Simulation summary

With r²SCAN, we obtain for monoclinic Ag4Zn5Al2 in P2/m an unscreened Drude plasma energy of 6.50 eV, a lowest of the three principal unscreened plasma energies of 5.90 eV, a lowest plasmon excitation energy of 11.99 eV, a LSPR quality factor −ε′/ε″ (λ = 633 nm) of 0.58, a percentage of solar radiation absorbed by an opaque slab of 25 % and a fraction of daylight transmitted by a 10-nm-thick film of 13 %.
With r²SCAN, we obtain for rhombohedral Hf8Zr3 in R-3m an unscreened Drude plasma energy of 5.65 eV, a lowest of the three principal unscreened plasma energies of 5.28 eV, a lowest plasmon excitation energy of 9.31 eV, a LSPR quality factor −ε′/ε″ (λ = 633 nm) of 0.40, a percentage of solar radiation absorbed by an opaque slab of 39 % and a fraction of daylight transmitted by a 10-nm-thick film of 32 %.
Calculations on hexagonal HfSn2 in P6222 with r²SCAN yield an unscreened Drude plasma energy of 4.69 eV, a lowest of the three principal unscreened plasma energies of 4.40 eV, a lowest plasmon excitation energy of 14.94 eV, a LSPR quality factor −ε′/ε″ (λ = 633 nm) of 0.01, a percentage of solar radiation absorbed by an opaque slab of 41 % and a fraction of daylight transmitted by a 10-nm-thick film of 18 %.
With r²SCAN, we obtain for orthorhombic V4MoCr3 in Pmmm an unscreened Drude plasma energy of 5.48 eV, a lowest of the three principal unscreened plasma energies of 4.36 eV, a lowest plasmon excitation energy of 10.68 eV, a percentage of solar radiation absorbed by an opaque slab of 39 %, a fraction of daylight transmitted by a 10-nm-thick film of 14 % and a spectral width of the hyperbolic regime of 0.00 eV.
With r²SCAN, we obtain for Pd4Zn5Al in C2/m an unscreened Drude plasma energy of 7.13 eV, a lowest of the three principal unscreened plasma energies of 6.16 eV, a lowest plasmon excitation energy of 12.95 eV, a LSPR quality factor −ε′/ε″ (λ = 633 nm) of 3.2, a percentage of solar radiation absorbed by an opaque slab of 23 % and a fraction of daylight transmitted by a 10-nm-thick film of 56 %.
With r²SCAN+rVV10, we obtain for tetragonal La3Se2S in I4/mmm an unscreened Drude plasma energy of 5.08 eV, a lowest of the three principal unscreened plasma energies of 4.63 eV, a lowest plasmon excitation energy of 11.59 eV, a LSPR quality factor −ε′/ε″ (λ = 633 nm) of 0.89, a percentage of solar radiation absorbed by an opaque slab of 41 % and a fraction of daylight transmitted by a 10-nm-thick film of 73 %.
With r²SCAN, we obtain for rhombohedral CoAuGe2 in R-3m an unscreened Drude plasma energy of 3.66 eV, a lowest of the three principal unscreened plasma energies of 1.16 eV, a lowest plasmon excitation energy of 13.07 eV, a percentage of solar radiation absorbed by an opaque slab of 44 %, a fraction of daylight transmitted by a 10-nm-thick film of 18 % and a spectral width of the hyperbolic regime of 0.00 eV.
Calculations on orthorhombic La2Au3Zn2 in Cmcm with r²SCAN yield an unscreened Drude plasma energy of 3.31 eV, a lowest of the three principal unscreened plasma energies of 2.19 eV, a lowest plasmon excitation energy of 12.26 eV, a LSPR quality factor −ε′/ε″ (λ = 633 nm) of 0.49, a percentage of solar radiation absorbed by an opaque slab of 35 % and a fraction of daylight transmitted by a 10-nm-thick film of 32 %.
With r²SCAN, we obtain for TiMnGa2 in P4/mmm an unscreened Drude plasma energy of 5.04 eV, a lowest of the three principal unscreened plasma energies of 4.75 eV, a lowest plasmon excitation energy of 15.83 eV, a percentage of solar radiation absorbed by an opaque slab of 45 %, a fraction of daylight transmitted by a 10-nm-thick film of 29 % and a spectral width of the hyperbolic regime of 0.00 eV.
With r²SCAN, we obtain for orthorhombic EuNbO3 in Imma an unscreened Drude plasma energy of 4.24 eV, a lowest plasmon excitation energy of 2.34 eV, a spectral width of the transmission window above the plasmon of 0.00 eV, a LSPR quality factor −ε′/ε″ (λ = 633 nm) of 0.63, a percentage of solar radiation absorbed by an opaque slab of 52 % and a fraction of daylight transmitted by a 10-nm-thick film of 82 %.
With r²SCAN, we obtain for tetragonal Y4Ru3Pd in P4/mmm an unscreened Drude plasma energy of 5.16 eV, a lowest of the three principal unscreened plasma energies of 4.91 eV, a lowest plasmon excitation energy of 11.45 eV, a LSPR quality factor −ε′/ε″ (λ = 633 nm) of 0.30, a percentage of solar radiation absorbed by an opaque slab of 41 % and a fraction of daylight transmitted by a 10-nm-thick film of 37 %.
With r²SCAN, we obtain for ScMgCu4Al2 in P4/mmm an unscreened Drude plasma energy of 5.01 eV, a lowest of the three principal unscreened plasma energies of 4.47 eV, a lowest plasmon excitation energy of 14.63 eV, a LSPR quality factor −ε′/ε″ (λ = 633 nm) of 0.30, a percentage of solar radiation absorbed by an opaque slab of 36 % and a fraction of daylight transmitted by a 10-nm-thick film of 24 %.
Calculations on orthorhombic BaCaPd10 in Pmmm with r²SCAN yield an unscreened Drude plasma energy of 4.16 eV, a lowest of the three principal unscreened plasma energies of 3.69 eV, a lowest plasmon excitation energy of 7.55 eV, a LSPR quality factor −ε′/ε″ (λ = 633 nm) of 0.46, a percentage of solar radiation absorbed by an opaque slab of 36 % and a fraction of daylight transmitted by a 10-nm-thick film of 28 %.
With r²SCAN, we obtain for BaRuRhP2 in I-4m2 an unscreened Drude plasma energy of 3.49 eV, a lowest of the three principal unscreened plasma energies of 2.17 eV, a lowest plasmon excitation energy of 13.60 eV, a percentage of solar radiation absorbed by an opaque slab of 56 %, a fraction of daylight transmitted by a 10-nm-thick film of 33 % and a spectral width of the hyperbolic regime of 0.00 eV.
Calculations on MgAl3 in P63/mmc with r²SCAN yield an unscreened Drude plasma energy of 8.77 eV, a lowest of the three principal unscreened plasma energies of 8.48 eV, a lowest plasmon excitation energy of 14.71 eV, a LSPR quality factor −ε′/ε″ (λ = 633 nm) of 2.1, a percentage of solar radiation absorbed by an opaque slab of 11 % and a fraction of daylight transmitted by a 10-nm-thick film of 9 %.
Calculations on cubic Sr4MgFe3O12 in Im-3m with r²SCAN+U yield an unscreened Drude plasma energy of 2.79 eV, a percentage of solar radiation absorbed by an opaque slab of 67 %, a fraction of daylight transmitted by a 10-nm-thick film of 57 % and an average interband dielectric loss factor ε″ over the 800–2500 nm band of 5.1.
With r²SCAN, we obtain for tetragonal RuRhPdPt in P4mm an unscreened Drude plasma energy of 6.75 eV, a lowest of the three principal unscreened plasma energies of 5.51 eV, a LSPR quality factor −ε′/ε″ (λ = 633 nm) of 1.0, a percentage of solar radiation absorbed by an opaque slab of 19 %, a fraction of daylight transmitted by a 10-nm-thick film of 11 % and a spectral width of the hyperbolic regime of 0.00 eV.
Calculations on cubic MoFe4Ru in F-43m with r²SCAN yield an unscreened Drude plasma energy of 3.07 eV, a lowest plasmon excitation energy of 9.70 eV, a LSPR quality factor −ε′/ε″ (λ = 633 nm) of 0.10, a percentage of solar radiation absorbed by an opaque slab of 37 %, a fraction of daylight transmitted by a 10-nm-thick film of 13 % and an average interband dielectric loss factor ε″ over the 800–2500 nm band of 51.
Calculations on orthorhombic HoTe3 (holmium tritelluride) in Cmcm with r²SCAN+rVV10 yield an unscreened Drude plasma energy of 5.99 eV, a lowest of the three principal unscreened plasma energies of 0.63 eV, a lowest plasmon excitation energy of 16.78 eV, a LSPR quality factor −ε′/ε″ (λ = 633 nm) of 1.3 and a percentage of solar radiation absorbed by an opaque slab of 42 %.
Calculations on trigonal La3CO2 in P-3m1 with r²SCAN yield an unscreened Drude plasma energy of 3.61 eV, a lowest of the three principal unscreened plasma energies of 3.01 eV, a lowest plasmon excitation energy of 10.91 eV, a percentage of solar radiation absorbed by an opaque slab of 64 %, a fraction of daylight transmitted by a 10-nm-thick film of 67 % and a spectral width of the hyperbolic regime of 0.00 eV.
With r²SCAN, we obtain for monoclinic Pt2Ag3Au4 in C2/m an unscreened Drude plasma energy of 5.77 eV, a lowest of the three principal unscreened plasma energies of 5.41 eV, a LSPR quality factor −ε′/ε″ (λ = 633 nm) of 0.58, a percentage of solar radiation absorbed by an opaque slab of 32 %, a fraction of daylight transmitted by a 10-nm-thick film of 29 % and a spectral width of the hyperbolic regime of 0.00 eV.
Calculations on orthorhombic Pd4Zn8In in Pmm2 with r²SCAN yield an unscreened Drude plasma energy of 5.99 eV, a lowest of the three principal unscreened plasma energies of 4.78 eV, a lowest plasmon excitation energy of 12.29 eV, a LSPR quality factor −ε′/ε″ (λ = 633 nm) of 0.99, a percentage of solar radiation absorbed by an opaque slab of 27 % and a fraction of daylight transmitted by a 10-nm-thick film of 31 %.
With r²SCAN, we obtain for orthorhombic Pd6Au5S in Immm an unscreened Drude plasma energy of 3.52 eV, a lowest of the three principal unscreened plasma energies of 2.97 eV, a LSPR quality factor −ε′/ε″ (λ = 633 nm) of 0.31, a percentage of solar radiation absorbed by an opaque slab of 39 %, a fraction of daylight transmitted by a 10-nm-thick film of 26 % and a spectral width of the hyperbolic regime of 0.00 eV.